Computed values

According to r²SCAN+rVV10, monoclinic V2Au (C2/m) has a density of states within about 0.2 eV of the Fermi level of 0.936 states/eV per atom.
At the r²SCAN shifted to the HSE06 gap level, Cu2HgO (I41/amd) shows a refractive index at long wavelengths of 3.15, an electronic permittivity of 9.91, a refractive index at 589 nm of 3.86, a birefringence at long wavelengths of 0.380, a birefringence at 589 nm of 0.855 and an onset of direct absorption at 1 per μm of 1.64 eV.